Simulation summary

## RhSnSbO6 [P42nm]
DFT (r2SCAN) results
E above hull: 2 meV atom⁻¹
cohesive energy: 4.63 eV per atom
calculated density: 7.07 g cm⁻³
SOC-corrected formation energy: -1.485 eV per atom